Computed values

MgSO$_{4}$·H$_{2}$O (space group C2/c, monoclinic), at a temperature of 300 K / DFT-r2SCAN / frequency below which heat is carried in 100 nm grains (50%): 91 cm-1 / frequency below which heat is carried in 100 nm grains (90%): 232 cm-1
BaB$_{2}$S$_{4}$ (space group Cc, monoclinic), at a temperature of 600 K / DFT-r2SCAN / frequency below which heat is carried in 100 nm grains (50%): 51 cm-1 / frequency below which heat is carried in 100 nm grains (90%): 348 cm-1
RhAsS (space group Pca2$_{1}$, orthorhombic), at a temperature of 300 K / DFT-r2SCAN / frequency below which heat is carried in 100 nm grains (50%): 107 cm-1 / frequency below which heat is carried in 100 nm grains (90%): 190 cm-1
YS$_{2}$ (space group C2/m, monoclinic), at a temperature of 600 K / DFT-r2SCAN / frequency below which heat is carried in 100 nm grains (50%): 82 cm-1 / frequency below which heat is carried in 100 nm grains (90%): 171 cm-1
SrFe3(P2O7)2 (space group P21/c), at 600 K / r2SCAN+U / frequency below which heat is carried in 100 nm grains (50%): 65 cm-1 / frequency below which heat is carried in 100 nm grains (90%): 216 cm-1
brownmillerite Sr$_{2}$ScGaO$_{5}$, at a temperature of 300 K / DFT-r2SCAN / frequency below which heat is carried in 100 nm grains (50%): 69 cm-1 / frequency below which heat is carried in 100 nm grains (90%): 368 cm-1
BaCo2(PO4)2 (space group R-3), at 300 K / r2SCAN+U / frequency below which heat is carried in 100 nm grains (50%): 86 cm-1 / frequency below which heat is carried in 100 nm grains (90%): 244 cm-1
LaGaSe$_{2}$ (space group Pm, monoclinic), at a temperature of 600 K / r2SCAN+rVV10 / frequency below which heat is carried in 100 nm grains (50%): 57 cm-1 / frequency below which heat is carried in 100 nm grains (90%): 117 cm-1
Ba5In4Te4S7 (space group Imm2), at 600 K / r2SCAN+rVV10 / frequency below which heat is carried in 100 nm grains (50%): 38 cm-1 / frequency below which heat is carried in 100 nm grains (90%): 99 cm-1
BiFeO4 (space group I41md), at 600 K / r2SCAN+U / frequency below which heat is carried in 100 nm grains (50%): 74 cm-1 / frequency below which heat is carried in 100 nm grains (90%): 223 cm-1
ZnSeO$_{3}$ (space group Pnma, orthorhombic), at a temperature of 300 K / DFT-r2SCAN / frequency below which heat is carried in 100 nm grains (50%): 76 cm-1 / frequency below which heat is carried in 100 nm grains (90%): 332 cm-1
defect chalcopyrite MgGa$_{2}$Se$_{4}$, at a temperature of 300 K / r2SCAN+rVV10 / frequency below which heat is carried in 100 nm grains (50%): 49 cm-1 / frequency below which heat is carried in 100 nm grains (90%): 100 cm-1